When RaSrCaFeO6 in F-43m is calculated with OFR2, the magnetization M is 0.40 μ_B/atom.
When Br2 Cl2 Cu1 Rb2 in Cmce, #64 is calculated with r2SCAN+rVV10, the magnetization M is 0.00 μ_B/atom.
We ran r2SCAN meta-GGA on Be1 C1 Ce2 Si1 in P2₁/m, #11 and found that its magnetization M is 0.36 μ_B/atom.
We ran r2SCAN meta-GGA on W2MoO7 in P21 and found that its magnetization M is 0.00 μ_B/atom.
When Co2 K3 N4 Ta1 in P1̄, #2 is calculated with DFT (PBEsol), the magnetization M is 0.00 μ_B/atom.
When KCr3O8 in C2/m is calculated with r2SCAN+U, the magnetization M is 0.00 μ_B/atom.
We ran r2SCAN meta-GGA on LiFePuO6 in P42nm and found that its magnetization M is 0.00 μ_B/atom.
We ran r2SCAN+rVV10 on Al6 Cu10 Te16 Ti1 in I4̄3m, #217 and found that its magnetization M is 0.00 μ_B/atom.
We ran r2SCAN+rVV10 on Ni1 P4 Pd1 in P1̄, #2 and found that its magnetization M is 0.00 μ_B/atom.
When TaC₁₀N₂H₁₀Cl₄ in C2/m, #12 is calculated with r2SCAN+rVV10, the magnetization M is 0.00 μ_B/atom.
We ran DFT (PBEsol) on Mn4 N1 in Pm3̄m, #221 (under uniaxial strain of +1.6% in the [111] direction, other dimensions fixed) (remark: doubtful) and found that its magnetization M is 0.29 μ_B/atom. Measurements on unstrained Mn4 N1 (ε, Pm-3m) find a saturation moment per atom of 0.234 μB (77 K).
We ran r2SCAN meta-GGA on Au3 Dy3 Sb4 in I4̄3d, #220 (remark: 4f moments left out) and found that its magnetization M is 0.00 μ_B/atom.
We ran r2SCAN meta-GGA on In3 Ir1 Sc12 in P4/mmm, #123 and found that its magnetization M is 0.23 μ_B/atom.
When Ba1 Ca2 Cl8 Pu1 in P2/m, #10 is calculated with r2SCAN+rVV10, the magnetization M is 0.50 μ_B/atom.
We ran r2SCAN meta-GGA on Ce4 O4 Se3 in Amm2, #38 and found that its magnetization M is 0.36 μ_B/atom.
When Cl5 Na2 Np1 in Cmcm, #63 is calculated with r2SCAN+rVV10, the magnetization M is 0.50 μ_B/atom.
We ran HSE06 hybrid DFT on defect chalcopyrite ZnGa₂Se₄ in I4̄, #82 and found that its magnetization M is 0.00 μ_B/atom.
We ran vdW-DF-cx on S6 Ti1 Zr1 in Pm, #6 and found that its magnetization M is 0.00 μ_B/atom.
We ran r2SCAN+rVV10 on Al1 Na1 Te2 in I4̄2d, #122 and found that its magnetization M is 0.00 μ_B/atom.
When In2 Nb1 S6 Ta2 in P6̄2m, #189 is calculated with r2SCAN+rVV10, the magnetization M is 0.00 μ_B/atom.
We ran r2SCAN meta-GGA on VNiZn in Pmmn and found that its magnetization M is 0.00 μ_B/atom.
When La1 O1 Sn1 in P4/nmm, #129 is calculated with r2SCAN meta-GGA, the magnetization M is 0.00 μ_B/atom.
We ran DFT (PBEsol) on B6 Cd4 In1 Ti4 in P3m1, #156 and found that its magnetization M is 0.00 μ_B/atom.
We ran HSE06 hybrid DFT on rocksalt SmTe in Fm3̄m, #225 (explicit 4f valence electrons) and found that its magnetization M is 3.00 μ_B/atom.